Simulation summary

| formula | symmetry | system | functional | remark | result |
|---|---|---|---|---|---|
| As2Te2Se | R-3m, #166 | selenium vacancy defect | DD-RSH-CAM | further charges may be stable | transition level above valence band (+2/0) 0.54 eV; transition level below conduction band (+2/0) 0.11 eV |
| AlRhO2 | P6_3/mmc, #194 | - | r2SCAN meta-GGA | - | colour CIELAB (L*) 78; colour CIELAB (a*) 4; colour CIELAB (b*) 7; colour CIELAB (C*) 8 |
| Tl2BaThBr8 | Pmmm, #47 | - | r²SCAN+rVV10 | - | electrons per atom (filled shells, Tl 6s) 2.0; band centre from the valence band top (filled shells, Tl 6s) -3.34 eV; electrons per atom (filled shells, Tl 6p) 0.8; electrons per atom (filled shells, Ba 5p) 6.0; band centre from the valence band top (filled shells, Ba 5p) -11.77 eV; electrons per atom (filled shells, Th 6d) 2.0 |
| Cs2SeI4 | I4/mmm, #139 | biaxially strained by +1.2% in the (001) plane | r2SCAN meta-GGA | - | lattice constant a 8.559 Å; lattice constant c 10.24 Å; density 3.773 g/cm³; mean distance to the nearest neighbour 3.160 Å; shortest distance from Se to its first shell of neighbours 2.836 Å; longest distance from Se to its first shell of neighbours 2.836 Å |
| KTcF5 | C2/c, #15 | - | r2SCAN meta-GGA | - | formation energy -2.67 eV/atom |
| alpha-LiAlO2 | - | calculated at 600 K | r2SCAN meta-GGA | - | median free path (heat carriers) 4.4 nm; median speed (heat carriers) 5.5 km/s; median lifetime (heat carriers) 0.83 ps |
| Ca3Ag2Ga | P4/mmm, #123 | biaxially strained by -1% in the (100) plane | rev-vdW-DF2 | - | density of states within about 0.2 eV of the Fermi level 0.616 states/eV per atom |
| Ga2SiO5 | Pnma, #62 | at p = 6 GPa | r2SCAN meta-GGA | - | calculated smallest direct gap 4.542 eV |